r2SCAN run on ErPd2Si (space group Pnma) finished: ωp = 2.49 eV, square root of the mean-square Fermi velocity = 3.62 ×10⁵ m/s, figure of merit ρ0λ = 30.8 ×10⁻¹⁶ Ω m², minimum plasma energy ħω_p = 2.01 eV, Drude plasma energy (maximum over directions) = 3.05 eV, ρ0λ along the best axis = 21.4 ×10⁻¹⁶ Ω m²
r2SCAN run on La8O3N4 (space group C2/m) finished: ωp = 3.10 eV, square root of the mean-square Fermi velocity = 4.29 ×10⁵ m/s, figure of merit ρ0λ = 24.2 ×10⁻¹⁶ Ω m², minimum plasma energy ħω_p = 2.95 eV, Drude plasma energy (maximum over directions) = 3.27 eV, ρ0λ along the best axis = 22.2 ×10⁻¹⁶ Ω m²